{"compound": "Y2PdAg", "space_group": "Fm-3m", "method": "PBEsol+DMFT", "remark": "doubtful: the k-mesh, or the interpolation on it, may be too coarse", "γ [mJ/(mol K²)]": 7.604}